When RbK2TlCl4 [P2/m, monoclinic] is calculated with r2SCAN, the volume is 32.9 A^3/atom.
When the (100) surface of InAu3Sn [Pmmn, orthorhombic] (film 7.4 angstroms in thickness) is calculated with BLYP, the workfunction is 3.88 eV.
When Th6IrCl15 [Im-3m, cubic] is calculated with r²SCAN+rVV10, the Vzz(Th) is -19.7 ×10²¹ V/m², the EFG asymmetry (Th) is 0.00, the magnitude of the Th quadrupole coupling constant is 1482 MHz, the highest zero-field quadrupole resonance frequency of the Th nuclei is 444 MHz and the Vzz(Ir) is 0.00 ×10²¹ V/m².
When Cu(001) bonded to Al-terminated Ti2AlN(0001) is calculated with r²SCAN+rVV10, the ideal work of separation is 3.53 J/m², the W_adh (upper limit 2 × metal surface energy) is 3.53 J/m², the wetting angle θ is 41 deg and the equilibrium interfacial distance d0 is 1.95 Å.